Calculated properties

Crystal; Symmetry; System; Functional; Remark; Result
Rb2KIrO6; Fm-3m, #225; -; DFT-PBEsol; -; formation enthalpy -1.06 eV atom⁻¹
NiPdAlF6; C2/c, #15; -; r2SCAN+U; -; paramagnetic Curie–Weiss temperature -20 K
HgPbF6; R-3; -; vdW-DF2; -; min. optical phonon freq. at Γ (imag. as negative) 65.20 cm-1
C9H13N3O; P-1; -; r2SCAN+rVV10; -; "⟨q_Bader⟩(C) 0.23 e; ⟨q_Bader⟩(H) 0.17 e; ⟨q_Bader⟩(O) -1.28 e; ⟨q_Bader⟩(N) -1.00 e"
TaTi2SiC4; P3m1, #156; -2.4% strain along the [0001] axis, no transverse cell relaxation; DFT-PBEsol; -; min. optical phonon freq. at Γ (imag. as negative) 77.31 cm-1
a-HfO (atomic ratio Hf:O = 33.3:66.7); -; substitutional W impurity at the Hf site, site average; DFT-HSE06; "this method missed its lab check; a learned potential made the glass"; "+2 → +1 charge transition level above the valence band top, atoms fixed in the relaxed structure of charge state +2 3.93 eV; vertical CTL (+2 → +1) depth from the CBM 1.68 eV; +1 → +2 charge transition level above the valence band top, atoms fixed in the relaxed structure of charge state +1 1.90 eV; vertical CTL (+1 → +2) depth from the CBM 3.71 eV; +1 → 0 charge transition level above the valence band top, atoms fixed in the relaxed structure of charge state +1 4.72 eV; vertical CTL (+1 → 0) depth from the CBM 0.89 eV"
Rh2O3(II)-type In2O3; -; -; r2SCAN+D4; -; total (electronic + ionic) dielectric constant 13.4
ordered Cd0.5Zn0.5Te; P-4m2, #115; Te antisite on the Cd site; r2SCAN+rVV10 with HSE06 band edges; -; "E(2+/+) - E_VBM 0.13 eV; E_CBM - E(2+/+) 1.69 eV; E(+/0) - E_VBM 0.46 eV; E_CBM - E(+/0) 1.36 eV; E(0/-) - E_VBM 1.36 eV; E_CBM - E(0/-) 0.46 eV"
BeSe (100) [F-43m] covered by YB2 (10-11) [P6/mmm]; -; -; r2SCAN+rVV10; this method failed a lab check: work of separation; interfacial work of separation 1.79 J m⁻²
a-SiNO (atomic ratio Si:N:O = 36.4:18.2:45.5); -; substitutional B impurity at the Si site, site average; DFT-HSE06; "this method missed its lab check in oxides; a learned potential made the glass; HSE06 spreads holes too much in silica; only 2 of 6 sites gave a value"; "0 → -1 charge transition level above the valence band top, atoms fixed in the relaxed structure of charge state 0 3.01 eV; vertical CTL (0 → -1) depth from the CBM 2.51 eV"
NbVTe4; P-3m1; -; DFT-r2SCAN; -; formation enthalpy -0.48 eV atom⁻¹
hexagonal NbB2; -; biaxially strained by +0.8% in the (10-10) plane; DFT-HSE06; -; min. optical phonon freq. at Γ (imag. as negative) 413.6 cm-1
NaAu2PSe4; I222; -; DFT-HSE06; -; calculated energy gap 1.62 eV
Tl3ScCr2Se6; C2/m, #12; -; DFT-r2SCAN; -; "Cr spin moment magnitude (with SOC) 2.97 μ_B; total ms (with SOC) 6.00 μB per formula unit"
SnTa2TiO8; P2/m, #10; under 7.5 GPa; PBEsol+DMFT; -; "maximum dynamically screened moment of a d shell in the paramagnetic state 0.856 μ_B; largest unscreened (instantaneous) d-shell local moment 1.344 μ_B"
amorphous hafnium tantalum oxide (Ta/(Hf+Ta) = 0.27); -; -; r2SCAN with HSE06's shift; a learned potential made the glass; "calculated optical band gap Eg from the Tauc plot 4.828 eV; refractive index at 633 nm 2.144"
YRhAu2(100) slab; I4/mmm, #139; film thickness 4.0 Å; DFT-HSE06; -; calculated energy gap 0.00 eV
K2CaI2Br2; Cm, #8; -; DFT-r2SCAN; -; V/N 37.8 Å^3/atom
Sc8RuAg2; C2/m; -; DFT-r2SCAN; -; "density 4.76 g/cm3; energy relative to competing phases 23 meV per atom; cohesion energy 4.27 eV atom⁻¹; DOS(EF) 0.36 per eV per atom"
Ti3Au2Zn4; C2/m, #12; -; DFT-r2SCAN; -; "closest Zn–Zn contact distance 2.44 Å; first-neighbor distance r(Au–Zn) 2.55 Å; first-neighbor distance r(Ti–Zn) 2.82 Å; closest Ti–Ti contact distance 2.86 Å"
Nb5Ir; Cmmm; -; DFT-r2SCAN; -; "Fermi-level density of states g(EF) in the presence of SOC 0.71 per eV per atom; cohesive energy with SOC 6.63 eV atom⁻¹"
Rb3Zr2P5S18; Cc, #9; -; r2SCAN+rVV10; -; "modulus of rigidity (G) 5.6 GPa; Young modulus 15.0 GPa; Poisson's ratio ν 0.34; density 2.56 g/cm3; bulk modulus under hydrostatic loading 15.0 GPa; AU 5.5"
GaPSe2S2; P1, #1; -; r2SCAN+rVV10; -; "Pugh's ratio B/G 1.53; P-wave velocity VP 3.73 km s⁻¹; transverse speed of sound 2.20 km s⁻¹; Debye velocity 2.44 km s⁻¹; T_Debye 252 K; theoretical minimum κL 0.54 W m⁻¹ K⁻¹"
In7PAs6; R3m, #160; +2% strain along the [11-20] axis, no transverse cell relaxation; DFT-PBEsol; -; min. optical phonon freq. at Γ (imag. as negative) 24.78 cm-1